First-principles data

According to PET-OMat-S (machine-learned potential), Zr4FePdP2 [Pm] has a volume of the unit cell (8 atoms) of 140.4 Å³.

At the r2SCAN meta-GGA level, monoclinic UPb₂Li₃S₆ [C2/m] shows a volume of the unit cell (Z = 2) of 541.0 Å³.

According to r2SCAN meta-GGA, half-Heusler TiPtGe [F-43m] has a volume of the unit cell of 210.4 Å³, a number of atoms in the cell of 12 and a volume per atom of 17.53 Å³.

At the SevenNet-0 (machine-learned potential) level, orthorhombic SrBa₂O₃ [Immm] shows a volume of the unit cell of 247.1 Å³, a number of formula units Z of 2 and a volume per atom of 20.59 Å³.

At the HSE06 hybrid DFT level, tetragonal CdNa₂GeS₄ [I4̄] shows a volume of the unit cell (16 atoms) of 403.8 Å³.

According to PET-OMAD-S (machine-learned potential), tetragonal Au₃PdHf₂ [P4mm] has a volume of the unit cell (6 atoms) of 105.2 Å³.

At the r2SCAN-L level, Y3NiIn5 [P-62m] shows a volume of the unit cell of 212.6 Å³ and a number of formula units Z of 1.

According to LAK, zinc-blende ZnSe [F-43m] has a volume of the unit cell of 190.8 Å³ and a number of formula units Z of 4.